First-principles data

rocksalt tin(II) telluride by DFT (PBEsol) → unit cell volume (8 atoms) 247.4 Å³
CuNiSi (space group P63/mmc) by r2SCAN meta-GGA → cell volume V (Z = 2) 67.14 Å³
TiSnZr2O8 (space group I-42m) by DFT (PBE) → volume of the conventional unit cell (Z = 2) 272.4 Å³, volume per atom 11.35 Å³
Al4Cu2NiPt (space group Pmm2) by PET-OMat-S (machine-learned potential) → cell volume V (8 atoms) 107.0 Å³
SbBP2 (space group P3m1) by PBE+D3(BJ) → cell volume V (12 atoms) 199.2 Å³, volume per atom 16.60 Å³
Cd4SeS3 (space group P-43m) by r2SCAN meta-GGA → unit cell volume 209.7 Å³, number of formula units Z 1, volume per atom 26.21 Å³
Zn2Cd3PbSe6 (space group Cm) by r2SCAN meta-GGA → volume of the unit cell 651.4 Å³, number of formula units Z 2
RbSrBi (space group P4/nmm) by r2SCAN meta-GGA → unit cell volume (Z = 2) 288.7 Å³